Nb8C2N (C2/m) / DFT (r2SCAN) / real part of the dielectric function at 633 nm 3.9 / imaginary part of the dielectric function at 633 nm 25
Sr2ZnSi3 (Fmmm) / DFT (r2SCAN) / V_zz at the Zn nucleus 4.20 ×10²¹ V/m² / EFG asymmetry (Zn) 0.08 / absolute value of eQV_zz/h at the zinc nucleus 12.4 MHz / frequency of the uppermost Zn NQR line 3.71 MHz
NbZnAl (Imma, no. 74) / DFT (r2SCAN) / modulus of rigidity (G) 120 GPa / E 286 GPa / Poisson's coefficient ν 0.19 / mass density 6.76 g/cm3 / B 156 GPa / elastic anisotropy index Aᵁ 0.02
Sc4MgRhIr2 (R-3m, no. 166) / DFT (r2SCAN) / NN Sc–Rh separation 2.73 Å / NN Sc–Ir separation 2.78 Å / NN Sc–Mg separation 2.87 Å
SrAuSn2Si (I4mm) / optB86b-vdW / formation enthalpy -0.43 eV/atom
K4Y3SbSe8 (R-3m, no. 166), absolute temperature 600 K / r2SCAN+rVV10 / lattice thermal conductivity κ_L 1.4 W/mK / lattice thermal conductivity without isotope scattering 1.4 W/mK / lattice thermal conductivity of a polycrystal with 100 nm grains 1.3 W/mK / lattice contribution to the thermal diffusivity 0.99 mm²/s / volumetric specific heat at constant volume 1.43 MJ/(m³ K) / heat-capacity-weighted anharmonic phonon linewidth as a percentage of frequency 4.1
Y4ThN5 (I4/m, no. 87) / DFT (r2SCAN) / formation enthalpy -1.92 eV/atom
La4NiAl12 (Im-3m) / DFT (r2SCAN) / ω_p 2.92 eV / root-mean-square Fermi velocity 4.57 ×10⁵ m/s / figure of merit ρ_0λ 29.5 ×10⁻¹⁶ Ω m²
YPdSn2 (P4/nmm, no. 129) / DFT (r2SCAN) / worst-axis ρ_0λ 276 ×10⁻¹⁶ Ω m²
La3Rh2Zn2Si4 (Immm) / DFT (r2SCAN) / density of states at the Fermi level 0.51 per eV per atom
Y12Ni6Au (Im-3, no. 204) / DFT (r2SCAN) / Y 4d electron count per atom (filled states) 2.1 / mean energy of the filled yttrium 4d states measured from the Fermi level -1.51 eV / Ni 3d electron count per atom (filled states) 8.9 / mean energy of the filled nickel 3d states measured from the Fermi level -2.02 eV / Au 5d electron count per atom (filled states) 9.6 / mean energy of the filled gold 5d states measured from the Fermi level -4.39 eV
NaNpSeS (R3m, no. 160) / r2SCAN+rVV10 / atomic volume 25.9 Å³ per atom